Calculated properties

Q: What does HSE06 give for Ag2 Ba1 Se2 Si1 Te2 (space group Fmm2, no. 42)?
A: The calculated direct gap Eg^dir is 1.28 eV, the calculated electronic band gap Eg with SOC included is 1.21 eV and the calculated minimum vertical band gap in the presence of SOC is 1.28 eV.

Task: estimate the r2SCAN result for aluminum phosphate (space group C2, no. 5).
Answer: heat of formation -2.85 eV atom⁻¹
Measurements on AlPO4 (phase not stated) find a formation enthalpy of -1733.8 kJ/mol (single crystal, 298 K).

Task: estimate the r2SCAN+rVV10 result for RbTl2Sn2I7 (space group Imm2).
Answer: Bader volume averaged over Rb sites 31.8 Å3, Bader volume averaged over Tl sites 33.8 Å3, Bader volume averaged over Sn sites 25.6 Å3 and Bader volume averaged over I sites 51.3 Å3

Task: estimate the r2SCAN+rVV10 with HSE06 band edges result for hexagonal vanadium aluminum carbide (0001)/cubic ZrCoBi (110) (remark: this method failed a lab check: a barrier's change between two metals on one substrate).
Answer: electron Schottky barrier 0.35 eV and hole Schottky barrier 0.95 eV

Task: estimate the r2SCAN result for TiNi2Hg3 (space group Fd-3m).
Answer: bulk modulus B0 109 GPa

Q: What does r2SCAN+rVV10 with HSE06 band edges give for I4/mmm In(101) on Pnma CaZrO3(010) (remark: this method failed a lab check: a barrier's change between two metals on one substrate)?
A: The electron Schottky barrier is 1.42 eV and the hole Schottky barrier is 4.22 eV.

Task: estimate the PET-OMat-S (machine-learned potential) result for Cd2 Hg2 S3 Te1 (space group R3m, no. 160).
Answer: lowest optical-branch frequency at the BZ center (negative for an imaginary mode) 17.69 cm-1

Q: What does r2SCAN give for Al1 Rh1 Ru4 (space group P-6m2, no. 187)?
A: The density is 10.86 g/cc, the average nearest-neighbor distance ⟨dNN⟩ is 2.620 angstrom, the lattice parameter a is 2.735 angstrom, the lattice parameter c is 12.61 angstrom and the avg. NN distance at the Al site (12 neighbors) is 2.675 angstrom.

Q: What does r2SCAN give for the (010) surface of BaCaCoN2 (space group C2/m) (ending in BaCaCoN2 over BaCaCoN2)?
A: The offset of the empty surface band minimum below the bulk CBM is 0.19 eV and the mean in-plane tensile surface stress is 0.7 N/m.

Task: estimate the r2SCAN shifted to the HSE06 gap result for Cl6 Ge1 Li2 Mg1 (space group R3, no. 146).
Answer: static refractive index n(0) 1.90, high-frequency relative permittivity 3.62, refractive index at a wavelength of 589 nm 1.96, optical anisotropy Δn in the long-wavelength limit 0.006, optical birefringence at 589 nm 0.006 and Abbe coefficient 24

Task: estimate the r2SCAN result for Ga1 Mg2 N4 P1 (space group Pmn2₁, no. 31) (T/K = 300).
Answer: third- to second-order force ratio F3/F2 in percent at classical thermal displacements 13, percentage contribution of four-phonon processes to the scattering of heat-carrying phonons 2 and percent of lattice heat conduction due to interband phonon tunneling 0.00

Q: What does SG4 give for ordered ZrTe₀.₇₅Se₀.₂₅ (space group C2, no. 5)?
A: The lowest optical-branch frequency at the BZ center (negative for an imaginary mode) is 93.04 cm-1.

Q: What does r2SCAN give for Al7 Ni1 Y2 (space group I4₁md, no. 109)?
A: The elastic constant C11 is 150 GPa, the elastic constant C12 is 42.3 GPa, the elastic constant C13 is 69.7 GPa, the elastic constant C33 is 139 GPa, the elastic constant C44 is 57.9 GPa and the elastic constant C66 is 50.3 GPa.

Q: What does r2SCAN give for Ag5 Cu3 H1 O16 P4 (space group C2/c, no. 15)?
A: The energy above the convex hull is 7 meV atom⁻¹, the energy of cohesion is 4.47 eV atom⁻¹ and the density is 5.36 g/cc.

Task: estimate the r2SCAN result for Cr1 Ti1 W1 (space group I4mm, no. 107).
Answer: density of states at the Fermi level with spin-orbit coupling 0.98 per eV per atom and atomisation energy per atom including spin-orbit effects 5.15 eV atom⁻¹

Q: What does HSE06 with spin–orbit coupling give for hole transport in Cd1 Cu1 Ga1 S3 (space group Cm, no. 8)?
A: The maximum S²σ/τ at 300 K is 12 ×10¹⁰ W/(m K² s), the maximum S²σ/τ at 600 K is 23 ×10¹⁰ W/(m K² s) and the maximum S²σ/τ at 900 K is 33 ×10¹⁰ W/(m K² s).

Task: estimate the r2SCAN result for Bi24V2O41 (space group P222).
Answer: average volume per atom 16.2 Å³/atom

Task: estimate the r2SCAN result for Ca1 Cu4 Ge2 (space group R-3m, no. 166).
Answer: ε2 at 3 eV excluding the intraband (Drude) term 7.3 and ε2 at 5 eV excluding the intraband (Drude) term 7.3

Task: estimate the MACE-MPA-0 (machine-learned potential) result for In2BiO5 (space group C2/c) (remark: without LO-TO splitting).
Answer: ω_max(Γ) 553 cm-1

Task: estimate the r2SCAN with HSE06 band edges result for Sc on Mg's site in Mg2C (space group Fm-3m).
Answer: (0/+) donor level above the valence band 1.38 eV and (0/+) donor level below the conduction band 0.02 eV

Task: estimate the r2SCAN shifted to the HSE06 gap result for H1 K1 O10 P3 Y1 (space group P-1, no. 2).
Answer: 589 nm refractive index along an indicatrix axis inclined at 57° to b 1.60, index of refraction at 589 nm along a principal axis tilted 26° from a 1.61 and refractive index at 589 nm at 36° to the c axis 1.62

Task: estimate the r2SCAN+rVV10 result for Bi5 Ca1 La4 (space group Immm, no. 71).
Answer: Fermi-level density of states 0.45 per eV per atom

Task: estimate the r2SCAN result for Ga2 S2 Te1 (space group I4₁md, no. 109).
Answer: mean static relative permittivity εs 8.5, average polar optical phonon (POP) energy 32 meV and average phonon energy 25 meV

Task: estimate the HSE06 result for a neutral Ga monovacancy (5-fold site) in Fe1 Ga12 Y4 (space group Im-3m, no. 229) (34 atoms/cell) (remark: doubtful).
Answer: total magnetic moment per cell 5.044 Bohr magnetons